DFT results

| Crystal | Space group | System | Theory | Remark | Result |
|---|---|---|---|---|---|
| P2 Se6 Sn2 | P2_1/c | holes | r2SCAN + SOC | The undoped crystal's own electrons and holes change the coefficient by 10 μV/K or more up to 10¹⁸ per cm³ at 900 K, and the second set's often at heavier doping and lower temperature too. Those values hang on the gap, and on giving electrons and holes the same relaxation time. r2SCAN usually makes a gap too narrow. HSE06 gives these bands a gap of 1.67 eV | (S²σ/τ)_max at room temperature 11 ×10¹⁰ W/(m K² s); (S²σ/τ)_max at T = 600 K 22 ×10¹⁰ W/(m K² s); (S²σ/τ)_max at T = 900 K 25 ×10¹⁰ W/(m K² s) |
| Rb2BaMo2O8 (rubidium barium molybdenum oxide) | R-3m | holes | HSE06 + SOC | The holes are so heavy that they may hop rather than move in bands, which the calculation assumes | (S²σ/τ)_max at room temperature 9.6 ×10¹⁰ W/(m K² s); (S²σ/τ)_max at T = 600 K 12 ×10¹⁰ W/(m K² s); (S²σ/τ)_max at T = 900 K 12 ×10¹⁰ W/(m K² s) |
| C40 WSi2 | - | holes | HSE06 + SOC | - | maximum PF/τ at room temperature with a Seebeck coefficient of at least 100 μV/K in magnitude 8.7 ×10¹⁰ W/(m K² s); maximum PF/τ at 600 K with a Seebeck coefficient of at least 100 μV/K in magnitude 31 ×10¹⁰ W/(m K² s) |
| As1 Mg1 S3 | C2/m | holes | HSE06 + SOC | - | (S²σ/τ)_max at room temperature 28 ×10¹⁰ W/(m K² s); (S²σ/τ)_max at T = 600 K 43 ×10¹⁰ W/(m K² s); (S²σ/τ)_max at T = 900 K 47 ×10¹⁰ W/(m K² s) |
| Ba1 O6 Se2 Sr1 | R-3 | conduction electrons | r2SCAN + SOC | - | (S²σ/τ)_max at room temperature 22 ×10¹⁰ W/(m K² s); (S²σ/τ)_max at T = 600 K 36 ×10¹⁰ W/(m K² s); (S²σ/τ)_max at T = 900 K 41 ×10¹⁰ W/(m K² s) |
| Bi2 Ge2 S5 | P-3m1 | conduction electrons | HSE06 + SOC | - | (S²σ/τ)_max at room temperature 2.4 ×10¹⁰ W/(m K² s); (S²σ/τ)_max at T = 600 K 11 ×10¹⁰ W/(m K² s); (S²σ/τ)_max at T = 900 K 23 ×10¹⁰ W/(m K² s) |
| Ba6 F1 Ge2 N1 | P2_1/c | conduction electrons | HSE06 + SOC | - | maximum PF/τ at room temperature with a Seebeck coefficient of at least 100 μV/K in magnitude 3.2 ×10¹⁰ W/(m K² s); maximum PF/τ at 600 K with a Seebeck coefficient of at least 100 μV/K in magnitude 14 ×10¹⁰ W/(m K² s) |
| Ga2Se3 (gallium selenide) | I4_1md | conduction electrons | HSE06 + SOC | - | (S²σ/τ)_max at room temperature 12 ×10¹⁰ W/(m K² s); (S²σ/τ)_max at T = 600 K 33 ×10¹⁰ W/(m K² s); (S²σ/τ)_max at T = 900 K 52 ×10¹⁰ W/(m K² s) |
| BaGa4O7 (barium gallium oxide) | C2/c | holes | HSE06 + SOC | - | (S²σ/τ)_max at room temperature 12 ×10¹⁰ W/(m K² s); (S²σ/τ)_max at T = 600 K 16 ×10¹⁰ W/(m K² s); (S²σ/τ)_max at T = 900 K 19 ×10¹⁰ W/(m K² s) |
| Na2 O4 Se1 | Fddd | conduction electrons | r2SCAN + SOC | - | (S²σ/τ)_max at room temperature 3.0 ×10¹⁰ W/(m K² s); (S²σ/τ)_max at T = 600 K 8.3 ×10¹⁰ W/(m K² s); (S²σ/τ)_max at T = 900 K 15 ×10¹⁰ W/(m K² s) |
| O2 S1 Tb2 | P-3m1 | conduction electrons | HSE | - | (S²σ/τ)_max at room temperature 6.5 ×10¹⁰ W/(m K² s); (S²σ/τ)_max at T = 600 K 20 ×10¹⁰ W/(m K² s); (S²σ/τ)_max at T = 900 K 40 ×10¹⁰ W/(m K² s) |
| Li4RhH5 (lithium rhodium hydride) | I4/mmm | conduction electrons | r2SCAN + SOC | The undoped crystal's own electrons and holes change the coefficient by 10 μV/K or more up to 10²¹ per cm³ at 300 K, up to 10²¹ at 600 K and up to 10²¹ at 900 K, and the second set's often at heavier doping and lower temperature too. Those values hang on the overlap, and on giving electrons and holes the same relaxation time. r2SCAN can close a real gap | (S²σ/τ)_max at room temperature 0.017 ×10¹⁰ W/(m K² s); (S²σ/τ)_max at T = 600 K 0.083 ×10¹⁰ W/(m K² s); (S²σ/τ)_max at T = 900 K 0.16 ×10¹⁰ W/(m K² s) |
| Mg1 O6 Sn1 Te1 | P321 | conduction electrons | HSE06 + SOC | - | (S²σ/τ)_max at room temperature 2.4 ×10¹⁰ W/(m K² s); (S²σ/τ)_max at T = 600 K 6.6 ×10¹⁰ W/(m K² s); (S²σ/τ)_max at T = 900 K 12 ×10¹⁰ W/(m K² s) |
| La2ScInO6 (lanthanum scandium indium oxide) | P2_1/c | conduction electrons | HSE06 + SOC | - | (S²σ/τ)_max at room temperature 6.5 ×10¹⁰ W/(m K² s); (S²σ/τ)_max at T = 600 K 18 ×10¹⁰ W/(m K² s); (S²σ/τ)_max at T = 900 K 27 ×10¹⁰ W/(m K² s) |
| B1 Be1 Li1 O3 | P-1 | holes | HSE06 + SOC | The holes are so heavy that they may hop rather than move in bands, which the calculation assumes | (S²σ/τ)_max at room temperature 20 ×10¹⁰ W/(m K² s); (S²σ/τ)_max at T = 600 K 25 ×10¹⁰ W/(m K² s); (S²σ/τ)_max at T = 900 K 25 ×10¹⁰ W/(m K² s) |
| Sn(SeO3)2 | P21/c | holes | r2SCAN + SOC | - | (S²σ/τ)_max at room temperature 8.0 ×10¹⁰ W/(m K² s); (S²σ/τ)_max at T = 600 K 15 ×10¹⁰ W/(m K² s); (S²σ/τ)_max at T = 900 K 20 ×10¹⁰ W/(m K² s) |
| CdZn4Se5 | R3m | electrons | r2SCAN + SOC | - | (S²σ/τ)_max at room temperature 1.4 ×10¹⁰ W/(m K² s); (S²σ/τ)_max at T = 600 K 3.7 ×10¹⁰ W/(m K² s); (S²σ/τ)_max at T = 900 K 6.7 ×10¹⁰ W/(m K² s) |
| Al2 Ba1 O7 Sb2 | R32 | conduction electrons | HSE06 + SOC | - | (S²σ/τ)_max at room temperature 15 ×10¹⁰ W/(m K² s); (S²σ/τ)_max at T = 600 K 28 ×10¹⁰ W/(m K² s); (S²σ/τ)_max at T = 900 K 40 ×10¹⁰ W/(m K² s) |
| As1 La1 Sr1 Te1 | R3m | holes | HSE06 + SOC | - | maximum PF/τ at room temperature with a Seebeck coefficient of at least 100 μV/K in magnitude 4.4 ×10¹⁰ W/(m K² s); maximum PF/τ at 900 K with a Seebeck coefficient of at least 100 μV/K in magnitude 28 ×10¹⁰ W/(m K² s) |
| α-quartz GeO2 | - | holes | r2SCAN + SOC | The holes are so heavy that they may hop rather than move in bands, which the calculation assumes | (S²σ/τ)_max at room temperature 20 ×10¹⁰ W/(m K² s); (S²σ/τ)_max at T = 600 K 22 ×10¹⁰ W/(m K² s); (S²σ/τ)_max at T = 900 K 22 ×10¹⁰ W/(m K² s) |
| Nb-Ru-Sn compound Nb2Ru3Sn2 | R3m | conduction electrons | HSE06 + SOC | - | (S²σ/τ)_max at room temperature 7.4 ×10¹⁰ W/(m K² s); (S²σ/τ)_max at T = 600 K 19 ×10¹⁰ W/(m K² s); (S²σ/τ)_max at T = 900 K 29 ×10¹⁰ W/(m K² s) |
| F2 O6 P2 Ti1 | P-3m1 | holes | HSE06 + SOC | - | (S²σ/τ)_max at room temperature 9.7 ×10¹⁰ W/(m K² s); (S²σ/τ)_max at T = 600 K 18 ×10¹⁰ W/(m K² s); (S²σ/τ)_max at T = 900 K 24 ×10¹⁰ W/(m K² s) |
| cooperite (PtS) | - | holes | r2SCAN + SOC | The undoped crystal's own electrons and holes change the coefficient by 10 μV/K or more up to 10¹⁸ per cm³ at 600 K and up to 10¹⁹ at 900 K, and the second set's often at heavier doping and lower temperature too. Those values, of which some even have their sign reversed, hang on the gap, and on giving electrons and holes the same relaxation time. r2SCAN usually makes a gap too narrow. HSE06 gives these bands a gap of 1.48 eV | maximum PF/τ at room temperature with a Seebeck coefficient of at least 100 μV/K in magnitude 16 ×10¹⁰ W/(m K² s) |
| Y3ScO6 | R-3 | electrons | r2SCAN + SOC | - | maximum PF/τ at room temperature with a Seebeck coefficient of at least 100 μV/K in magnitude 2.9 ×10¹⁰ W/(m K² s) |
| CdO (cadmium oxide) | P6_3mc | conduction electrons | r2SCAN + SOC | The undoped crystal's own electrons and holes change the coefficient by 10 μV/K or more up to 10¹⁸ per cm³ at 300 K, up to 10¹⁹ at 600 K and up to 10¹⁹ at 900 K, and the second set's often at heavier doping and lower temperature too. Those values hang on the gap, and on giving electrons and holes the same relaxation time. r2SCAN usually makes a gap too narrow | maximum PF/τ at room temperature with a Seebeck coefficient of at least 100 μV/K in magnitude 0.70 ×10¹⁰ W/(m K² s); maximum PF/τ at 600 K with a Seebeck coefficient of at least 100 μV/K in magnitude 2.3 ×10¹⁰ W/(m K² s); maximum PF/τ at 900 K with a Seebeck coefficient of at least 100 μV/K in magnitude 4.7 ×10¹⁰ W/(m K² s) |
| GaTeCl | Pnnm | holes | HSE06 + SOC | - | (S²σ/τ)_max at room temperature 3.9 ×10¹⁰ W/(m K² s); (S²σ/τ)_max at T = 600 K 10 ×10¹⁰ W/(m K² s); (S²σ/τ)_max at T = 900 K 18 ×10¹⁰ W/(m K² s) |
| As1 Bi1 Ca4 O1 | I4mm | holes | r2SCAN + SOC | - | maximum PF/τ at 600 K with a Seebeck coefficient of at least 100 μV/K in magnitude 10 ×10¹⁰ W/(m K² s); maximum PF/τ at 900 K with a Seebeck coefficient of at least 100 μV/K in magnitude 20 ×10¹⁰ W/(m K² s) |
| AgTiVO5 (silver titanium vanadium oxide) | C2/c | conduction electrons | HSE06 + SOC | - | (S²σ/τ)_max at room temperature 7.7 ×10¹⁰ W/(m K² s); (S²σ/τ)_max at T = 600 K 20 ×10¹⁰ W/(m K² s); (S²σ/τ)_max at T = 900 K 29 ×10¹⁰ W/(m K² s) |
| SrAl2O4 | Ama2 | electrons | r2SCAN + SOC | - | (S²σ/τ)_max at room temperature 2.8 ×10¹⁰ W/(m K² s); (S²σ/τ)_max at T = 600 K 7.7 ×10¹⁰ W/(m K² s); (S²σ/τ)_max at T = 900 K 14 ×10¹⁰ W/(m K² s) |
| AgTaF6 | R-3 | electrons | HSE06 + SOC | The electrons are so heavy that they may hop rather than move in bands, which the calculation assumes | (S²σ/τ)_max at room temperature 10 ×10¹⁰ W/(m K² s); (S²σ/τ)_max at T = 600 K 9.6 ×10¹⁰ W/(m K² s); (S²σ/τ)_max at T = 900 K 7.5 ×10¹⁰ W/(m K² s) |
| Ba2 S1 Se3 Ti1 | Immm | conduction electrons | r2SCAN + SOC | The undoped crystal's own electrons and holes change the coefficient by 10 μV/K or more up to 10¹⁹ per cm³ at 300 K, up to 10²⁰ at 600 K and up to 10²⁰ at 900 K, and the second set's often at heavier doping and lower temperature too. Those values hang on the gap, and on giving electrons and holes the same relaxation time. r2SCAN usually makes a gap too narrow. HSE06 gives these bands a gap of 0.36 eV | (S²σ/τ)_max at room temperature 3.5 ×10¹⁰ W/(m K² s); (S²σ/τ)_max at T = 600 K 5.4 ×10¹⁰ W/(m K² s); (S²σ/τ)_max at T = 900 K 6.9 ×10¹⁰ W/(m K² s) |
| La2SnS5 (lanthanum tin sulfide) | Pbam | holes | r2SCAN + SOC | The undoped crystal's own electrons and holes change the coefficient by 10 μV/K or more up to 10¹⁸ per cm³ at 300 K, up to 10¹⁹ at 600 K and up to 10²⁰ at 900 K, and the second set's often at heavier doping and lower temperature too. Those values, of which some even have their sign reversed, hang on the gap, and on giving electrons and holes the same relaxation time. r2SCAN usually makes a gap too narrow. HSE06 gives these bands a gap of 0.60 eV | (S²σ/τ)_max at room temperature 8.1 ×10¹⁰ W/(m K² s); (S²σ/τ)_max at T = 600 K 19 ×10¹⁰ W/(m K² s); (S²σ/τ)_max at T = 900 K 28 ×10¹⁰ W/(m K² s) |